First-principles data

compound  symmetry  functional  remark  total magnetic moment [μB per formula unit]
Pd₅MnMg₄  P4/mmm  hybrid DFT (HSE06)  not the ground state  4.80
NiMgO₂  Fd-3m  PW91  -  2.01
Hf6Sn3C4  P-6m2  DFT (r2SCAN)  -  0.00
Pt₄Co  I4/m  DFT (LDA)  -  2.77
potassium hexachloroniobate(IV) (K₂NbCl₆)  P2₁/c  DFT (r2SCAN)  the magnetic order is undecided  1.00
GaInS₃  P6₁  DFT (r2SCAN)  -  0.00
Ga₃SrGe  I4mm  r²SCAN+rVV10  -  0.00
WNb₁₁B₁₂  Amm2  DFT (r2SCAN)  -  0.00
Nb₅B₈S₂  P-3m1  r²SCAN+rVV10  -  0.00
RbMnP  P4/nmm  DFT (LDA)  -  0.00
Ba₂SiTe₄  P2₁/m  DFT (r2SCAN)  -  0.00
Sn₂Hf₅Te₃Se₉  Pm  r²SCAN+rVV10  -  0.00
CoSc₂LiC₄  Immm  DFT (r2SCAN)  -  0.00
CuFeSb₂O₆  R3  EV93  doubtful: a reported test of magnetic order or of stability may not show what is said of it; another spin order may be lower  5.00
Tl₈Sb₃S₉  Cm  r²SCAN+rVV10  -  0.00
Sc₅Sb₂  Cmcm  r²SCAN+rVV10  the magnetic order is undecided  0.36
Ba₂PI  R-3m  r²SCAN+rVV10  -  0.00
Ni₂PtMn₃Sb₃  P3m1  DFT (PBE)  -  12.00
AlCuNi₃  P2₁3  DFT (PBE)  -  0.00
pyrochlore Mn₂Y₂O₇  -  DFT (r2SCAN)  -  6.00
CoInGaO4  R3m  r²SCAN+U  -  0.00
VHgAg₃O₄  P1  DFT (r2SCAN)  -  0.00
ZnNa₂SiTe₄  I-42m  DFT (r2SCAN)  -  0.00
Pt₂FeMo  P4/mmm  mBEEF  another spin order may be lower  3.47